With r²SCAN, we obtain for Al3C3W2Zr4 in C2/c a conventional cell volume of 740.6 Å³ and a number of formula units Z of 4.
With HSE, we obtain for CdPb2S2Se in P1 a conventional cell volume (6 atoms) of 163.5 Å³.